tetragonal ScAl2N3 (space group I-4m2), pressurized to 10 GPa | PET-OMAD-S (machine-learned potential) (remark: without LO-TO splitting) | ω_max(Γ): 777 cm-1
orthorhombic CaGaO(BO3) (space group Ccc2), vacant boron site (Va_B) | r²SCAN with HSE06 band edges | unpaired-electron count n_unp at a net charge of +2: 1 | unpaired-electron count n_unp at a net charge of +1: 0.00 | unpaired-electron count n_unp at a net charge of 0: 1 | unpaired-electron count n_unp at a net charge of -1: 0.00 | unpaired-electron count n_unp at a net charge of -2: 1 | unpaired-electron count n_unp at a net charge of -3: 0.00
tetragonal HgTl2Pb2 (space group I4/mmm) | r2SCAN | absorptive part of the interband relative permittivity at 0.5 eV: 46 | absorptive part of the interband relative permittivity at 0.75 eV: 44 | absorptive part of the interband relative permittivity at 1 eV: 45 | absorptive part of the interband relative permittivity at 1.25 eV: 42 | absorptive part of the interband relative permittivity at 1.5 eV: 40 | absorptive part of the interband relative permittivity at 2 eV: 24
orthorhombic SrCaMoO5 (space group P212121) | r²SCAN+rVV10 | formation energy per atom: -2.9 eV per atom
Mg3ZrRh2 (space group Amm2) | r2SCAN | reflection dip wavelength λ_dip: 450 nm | dip reflectivity R_dip: 50 %
orthorhombic Si2Te (space group Cmcm), sheet, 2 monolayers | r²SCAN+rVV10 | cleavage energy: 0.3 J/m2
tetragonal Rb2HgO2(110) surface (space group I4/mmm), top layer Rb2HgO2, then Rb2HgO2 | r2SCAN | filled surface-state level above Ev: 0.17 eV | direction-averaged surface stress (tensile positive): 0.4 N/m
stannite Cu2ZnGeS4 (space group I-42m), -0.5% biaxial strain in the (001) plane | M05-2X | calculated minimum vertical band gap: 4.492 eV [measured: unstrained Cu2ZnGeS4 (stannite, I-42m): band gap 2.25 eV (300 K, direct)]
rhombohedral SnTe2 (space group R-3m) | r²SCAN+rVV10 | density of states at the Fermi level with spin-orbit coupling: 0.35 per eV per atom
amorphous Nb2O5, W on Nb's site | HSE06 (remark: this method missed its lab check; a learned potential made the glass; only 2 of 6 sites gave a value) | σ of the vertical level E − EV over sites, q = -1 → 0: 0.18 eV
tetragonal ordered In0.8Ga0.2As0.8Sb0.2(100) surface (space group I-4m2), thickness t = 4.3 Å | PBEsol | E_vac − E_CBM: 4.1 eV
monoclinic W2Mo2NbCrC6 (space group Cm), (001) in-plane biaxial strain of -2.4% | HSE06 | calculated energy gap: 0.0 eV
orthorhombic Zr3TaSi2 (space group Fmm2) | r2SCAN | bulk modulus B: 152 GPa
tetragonal CaAu3Ga4 (space group P4/mmm) | r2SCAN | DOS at the Fermi level: 0.34 per eV per atom
amorphous Al82Hf18 oxide | r²SCAN+rVV10 (remark: a learned potential made the glass) | harmonic heat capacity at 100 K: 0.166 J/(g K) | harmonic heat capacity at 150 K: 0.284 J/(g K) | harmonic heat capacity at 200 K: 0.387 J/(g K) | harmonic heat capacity at 250 K: 0.472 J/(g K) | harmonic heat capacity at 300 K: 0.539 J/(g K) | harmonic heat capacity at 400 K: 0.629 J/(g K)
monoclinic LaSbO4 (space group P21/c) | r2SCAN | static relative permittivity: 15